DFT results

1. NbSi2(0001) (P6222)/CuS(0001) (P63/mmc) interface: r2SCAN+rVV10 work of separation W_sep 2.01 J/m², shortest distance across the interface 2.29 Å
2. tetragonal TiNbAs in P4/nmm, in the unit cell of TiNbSb: SCAN+rVV10 computed energy gap 0.00 eV
3. SrZn2InSn in I4mm: r2SCAN meta-GGA N(EF) 0.23 per eV per atom
4. orthorhombic Al6AsS4 in Cmcm: r2SCAN meta-GGA lowest Γ-point phonon frequency excluding acoustic modes (imaginary reported as negative) -65.41 cm-1
5. rhombohedral MgAl2HfO6 in R3: DD-RSH-CAM computed smallest direct gap 8.626 eV
6. orthorhombic Sr2IrO3 in Immm: DFT (PBEsol) lowest Γ-point phonon frequency excluding acoustic modes (imaginary reported as negative) 113.8 cm-1
7. PtTe2/HfS2 van der Waals heterostructure: r2SCAN+rVV10 with HSE06 band edges (remark: unreliable, as it has next to no gap; this method failed a lab check: barrier for holes) valence band offset (HfS2 relative to PtTe2) -2.072 eV
8. MgZrRhAl in F-43m: r2SCAN shifted to the HSE06 gap α at 589 nm (direct transitions only) 36 per μm, ideal PCE at 0.5 μm absorber thickness (direct transitions only) 14.0 %
9. monoclinic Sr2MgAg2 in C2/m: r2SCAN meta-GGA unscreened plasma frequency 3.48 eV, root mean square (RMS) electron velocity on the Fermi surface 5.07 ×10⁵ m/s, resistivity–mean free path product (ρλ) 22.4 ×10⁻¹⁶ Ω m², lowest Drude plasma frequency 3.25 eV, maximum plasma frequency 3.71 eV, best-axis ρλ 20.3 ×10⁻¹⁶ Ω m²
10. LiNbF6 in R-3: r2SCAN meta-GGA linear strain along a (%) per 1% increase in volume 0.51, percentage change in lattice constant c for a volume change of 1% -0.01
11. Ca3Sn2 in P4/mbm, 119Sn Mössbauer spectrum: r2SCAN meta-GGA isomer shift (IS) at the Sn site relative to CaSnO3 or SnO2 1.96 mm/s, quadrupole splitting ΔEQ of Sn 1.28 mm/s, main component Vzz of the EFG tensor at Sn -13.6 ×10²¹ V/m², ηQ(Sn) 0.92
12. monoclinic SrSb3 in C2/m: r2SCAN+rVV10 C11 58.3 GPa, C12 27.3 GPa, C13 22.1 GPa, C22 68.1 GPa, C23 7.0 GPa, C33 66.8 GPa